{"compound": "monoclinic SrCa₅S₆", "space_group": "C2/m, #12", "system": "calcium-on-strontium antisite, in the growth that favours it most", "method": "r2SCAN with HSE06 band edges", "E_form (E_F at midgap) [eV]": -0.09}
{"compound": "monoclinic C₈H₈O₂", "space_group": "P2₁/c, #14", "system": "oxygen monovacancy, site 4e at 0.11 0.05 0.87, in equilibrium with the phases into which the crystal would decompose", "method": "r2SCAN+rVV10 with HSE06 band edges", "remark": "Its formation energy is below zero at every Fermi level, so either the crystal takes up this defect in bulk, or a competing phase that would limit it isn't listed", "defect formation energy at the valence band maximum (q = 0) [eV]": -0.12}
{"compound": "PtAg5", "space_group": "Cm", "method": "r2SCAN meta-GGA", "elastic stiffness C46 [GPa]": 2.0}
{"compound": "Cs2LiCaBr5", "space_group": "Cmc21", "method": "r2SCAN+rVV10", "theoretical band gap [eV]": 4.88}
{"compound": "tetragonal Cs₂KAg₂F₇", "space_group": "I4/mmm, #139", "method": "r2SCAN meta-GGA", "visible transmittance T_vis at a film thickness of 10 nm [%]": 96, "width of the photon-energy range with hyperbolic dispersion [eV]": 0.34, "interband ε_2 averaged over 800–2500 nm": 7.0}
{"compound": "orthorhombic CaMg₂Ni", "space_group": "Cmcm, #63", "method": "r2SCAN meta-GGA", "remark": "metallic, and in good metals electrons carry most of the heat", "bulk modulus divided by modulus of rigidity": 2.14, "speed of longitudinal sound waves [km s⁻¹]": 5.04, "speed of sound (transverse waves) [km s⁻¹]": 2.71, "average speed of sound [km s⁻¹]": 3.02, "Debye temperature [K]": 322, "minimum lattice thermal conductivity κ_min [W/m·K]": 0.75}
{"compound": "orthorhombic Ta₂TiMoSi₄", "space_group": "Pmm2, #25", "method": "DFT (PBEsol)", "theoretical band gap [eV]": 0.00}
{"compound": "tetragonal Dy₂MgSi₂", "space_group": "P4/mbm, #127", "method": "r2SCAN meta-GGA", "Dy 5d orbital occupancy per atom": 2.4, "occupied Dy 5d band centre relative to E_F [eV]": -2.12, "Si 3p orbital occupancy per atom": 3.2, "occupied Si 3p band centre relative to E_F [eV]": -2.64}
{"compound": "orthorhombic KNbO₃", "space_group": "Amm2, #38", "system": "ruthenium substitutional on niobium, 1 in 8", "method": "DFT (PBEsol)", "substitution energy E_sub [eV]": 6.92}
{"compound": "orthorhombic Ba₂MnTe₃", "space_group": "Pnma, #62", "system": "bromine substitutional on tellurium (site 3 of 3), 1 in 24", "method": "DFT (PBEsol)", "remark": "not the ground state", "net spin magnetic moment per cell [μB]": 39, "highest spin magnetic moment among all atomic sites [μB]": 4.180}
{"compound": "β-MoSi₂ (101̄0) surface", "system": "top layer half a layer of Si, then Si, from the bulk band edges", "method": "r2SCAN meta-GGA", "surface ionization energy [eV]": 4.34}
{"compound": "rhombohedral Mg₄ZnTe₅", "space_group": "R3m, #160", "method": "DFT (PBEsol)", "remark": "without LO-TO splitting", "highest phonon wavenumber at q = 0 (without LO–TO splitting) [cm^-1]": 284}
{"compound": "monoclinic Rb₂TeSe₄", "space_group": "C2/m, #12", "system": "holes", "method": "HSE06 with spin–orbit coupling", "thermopower S with 1e+18 carriers/cm³ at 900 K [μV/K]": 748, "thermopower S with 1e+19 carriers/cm³ at 900 K [μV/K]": 550, "thermopower S with 1e+20 carriers/cm³ at 900 K [μV/K]": 353, "thermopower S with 1e+21 carriers/cm³ at 900 K [μV/K]": 158}
{"compound": "monoclinic CdP₄", "space_group": "P2₁/c, #14", "method": "PBE0", "theoretical smallest direct gap [eV]": 1.85, "observed": "optical gap 1.0 eV (monoclinic, polycrystal, 300 K, optical absorption edge)"}
{"compound": "orthorhombic KYZnSe₃", "space_group": "Cmcm, #63", "method": "r2SCAN+rVV10", "centroid of the occupied Se 4p PDOS (E_VBM = 0) [eV]": -1.81}
{"compound": "monoclinic Pb₃CdSeTe₃", "space_group": "Cm, #8", "method": "PET-OMat-S (machine-learned potential)", "ΔH_f [eV atom⁻¹]": -0.42}
{"compound": "rhombohedral NaBiZr₂O₆", "space_group": "R3, #146", "system": "tin substitutional on bismuth, 1 in 4", "method": "HSE06 hybrid DFT", "theoretical maximum gap around the Fermi energy [eV]": 1.659, "theoretical gap between the highest occupied and lowest unoccupied levels [eV]": 1.342, "net spin magnetic moment per cell [μB]": 1, "highest spin magnetic moment among all atomic sites [μB]": 0.226}
{"compound": "orthorhombic Ca₃SiO", "space_group": "Imma, #74", "method": "r2SCAN with spin–orbit coupling", "remark": "The undoped crystal's own electrons and holes change the coefficient by 10 μV/K or more up to 10¹⁸ per cm³ at 600 K and up to 10¹⁹ at 900 K, and the second set's often at heavier doping and lower temperature too. Those values hang on the gap, and on giving electrons and holes the same relaxation time. r2SCAN usually makes a gap too narrow. HSE06 gives these bands a gap of 0.58 eV", "undoped Seebeck coefficient at room temperature [μV/K]": -39, "undoped Seebeck coefficient at 600 K [μV/K]": 31, "undoped Seebeck coefficient at 900 K [μV/K]": 47}
{"compound": "hexagonal SiO₂", "space_group": "P6₃22, #182", "method": "r2SCAN meta-GGA", "Si 3p orbital occupancy per atom": 0.9, "centroid of the occupied Si 3p PDOS (E_VBM = 0) [eV]": -4.73, "O 2p orbital occupancy per atom": 5.2, "centroid of the occupied O 2p PDOS (E_VBM = 0) [eV]": -2.84}
{"compound": "tetragonal BiMnOsO₆", "space_group": "P4₂nm, #102", "method": "r2SCAN+U", "distance between the nearest osmium and oxygen atoms [angstrom]": 1.89, "distance between the nearest manganese and oxygen atoms [angstrom]": 2.10, "distance between the nearest bismuth and oxygen atoms [angstrom]": 2.20}
{"compound": "monoclinic Ca₂CoHfO₆", "space_group": "P2₁/c, #14", "method": "r2SCAN+U", "electron effective mass [m0]": 2.70}
{"compound": "monoclinic C₃H₉BF₃P", "space_group": "P2₁/m, #11", "method": "r2SCAN+rVV10", "electron m* at 4° relative to the c axis [m0]": 0.90, "effective mass of electrons along the crystallographic b axis [m0]": 1.8, "effective electron mass at 4° to the a* axis [m0]": 4.3}
{"compound": "monoclinic Ca₈Rh₂Cu", "space_group": "Cm, #8", "method": "r2SCAN meta-GGA", "ω_p [eV]": 2.24, "root-mean-square Fermi velocity [×10⁵ m/s]": 3.23, "interconnect figure of merit ρλ [×10⁻¹⁶ Ω m²]": 33.8, "lowest free-carrier plasma energy [eV]": 2.02, "largest principal plasma frequency [eV]": 2.51, "ρλ along the most favorable axis [×10⁻¹⁶ Ω m²]": 26.8}
{"compound": "cubic Hf₃NiAl₂C", "space_group": "Fd3̄m, #227", "method": "r2SCAN meta-GGA", "ε_1 at 633 nm": -1.0, "imaginary permittivity ε″ at 633 nm": 20}